Task: estimate the DFT-r2SCAN result for FeZr$_5$Sb$_3$ (P6$_3$/mcm, No. 193).
Answer: magnetic moment 0.00 μB/formula unit

Task: estimate the DFT-PBEsol result for Zr$_3$HfC$_4$ (Pm$\bar{3}$m, No. 221).
Answer: magnetic moment 0.00 μB/formula unit

Task: estimate the DFT-PBEsol result for Ba3Fe2CuO8 (Pmmm) (remark: another spin order may be lower).
Answer: magnetic moment 7.45 μB/formula unit

Task: estimate the PBE0 result for cubic double perovskite BiNaCs$_2$F$_6$.
Answer: magnetic moment 0.00 μB/formula unit

Task: estimate the r²SCAN+rVV10 result for Ti$_2$Pb$_4$Sb$_2$O$_{13}$ (Imm2, No. 44).
Answer: magnetic moment 0.00 μB/formula unit

Task: estimate the DFT-PBE result for Mg$_3$La (Fm$\bar{3}$m, No. 225).
Answer: magnetic moment 0.00 μB/formula unit

Task: estimate the DFT-r2SCAN result for Cu$_2$ZrHf (Cm, No. 8).
Answer: magnetic moment 0.00 μB/formula unit

Q: What does r²SCAN+U give for Zn7NiO8 (Cm)?
A: The magnetic moment is 0.00 μB/formula unit.

Q: What does DFT-r2SCAN give for Pd$_2$NiPt$_6$Co$_3$ (P$\bar{1}$, No. 2) (remark: another spin order may be lower)?
A: The magnetic moment is 9.55 μB/formula unit.

Task: estimate the DFT-r2SCAN result for Al3B5 (R-3m).
Answer: magnetic moment 0.00 μB/formula unit

Task: estimate the DFT-r2SCAN result for InCoLiF$_6$ (P321, No. 150) (remark: another spin order may be lower).
Answer: magnetic moment 3.00 μB/formula unit

Q: What does DFT-r2SCAN give for ZrCaO$_2$ (R$\bar{3}$m, No. 166)?
A: The magnetic moment is 0.00 μB/formula unit.

Task: estimate the DFT-r2SCAN result for Pd3GeSb2 (Pnma).
Answer: magnetic moment 0.00 μB/formula unit

Q: What does PBE+U give for Eu2Cd6Zn11 (R-3m)?
A: The magnetic moment is 0.00 μB/formula unit.

Task: estimate the DFT-r2SCAN result for Cd2SnGeP4 (I-4).
Answer: magnetic moment 0.00 μB/formula unit

Q: What does DFT-r2SCAN give for MgCs$_2$Ge$_4$ (Pccn, No. 56)?
A: The magnetic moment is 0.00 μB/formula unit.